Calculated properties

[PBEsol] tetragonal Ni₄Be₂H (space group P4/mmm): volume of the unit cell (Z = 1) = 57.19 Å³
[vdW-DF] orthorhombic RuPtO₄ (space group Cmmm): unit-cell volume (Z = 2) = 136.3 Å³
[r2SCAN+rVV10] monoclinic FeRuP₃ (space group C2/m): volume of the unit cell (20 atoms) = 276.0 Å³
[HSEsol] monoclinic KSbSe₂ (space group C2/c): unit-cell volume = 510.9 Å³, number of atoms in the cell = 16
[PET-MAD-S 1.6 (machine-learned potential)] K2SiH6 (space group Fm-3m): volume of the unit cell = 464.1 Å³, number of formula units Z = 4
[HSE06] aragonite-type LaBO₃: unit cell volume (20 atoms) = 247.4 Å³
[PBEsol] TiO2 (space group P42/nmc): volume of the conventional unit cell = 58.01 Å³, number of formula units Z = 2
[AM05] Ga4NPAs2 (space group I-42m): unit cell volume = 304.1 Å³, number of formula units Z = 2
[r2SCAN] LiBiO3 (space group R-3): unit-cell volume (hexagonal axes) = 373.2 Å³, number of formula units Z = 6
[r2SCAN] orthorhombic Zn₂CdS₂Se (space group Cmc2₁): unit cell volume = 536.0 Å³, number of atoms in the cell = 24
[r2SCAN] triclinic BaGeO₂(SO₄) (space group P-1): unit-cell volume = 1059 Å³, number of atoms in the cell = 72
[r2SCAN] trigonal CsAl₃Si₂F₁₈ (space group P-3m1): volume of the unit cell = 423.8 Å³, number of formula units Z = 1
[HSE06] monoclinic Au₂AgPd₂Zn₂ (space group C2/m): unit cell volume (14 atoms) = 221.6 Å³, volume per atom = 15.83 Å³
[MACE-MPA-0 (machine-learned potential)] rhombohedral Ti₃V₂ (space group R-3m): unit cell volume (hexagonal axes) = 229.7 Å³, number of formula units Z = 3
[r2SCAN] tetragonal CaRu₄Zn₂Ge₂ (space group I4/mmm): unit-cell volume = 287.5 Å³, number of formula units Z = 2, volume per atom = 15.97 Å³
[PBE+U] tetragonal SrMn₂B₂O₆ (space group I-42m): volume of the unit cell = 615.6 Å³, number of formula units Z = 4